Simulation summary

HfSn2Se6 (space group C2/m, no. 12) by vdW-DF-cx -> volume of the unit cell 458.8 Å³, number of atoms in the cell 18
KPb2SbTe4 (space group P63/mmc) by r2SCAN+rVV10 -> volume of the unit cell (16 atoms) 560.6 Å³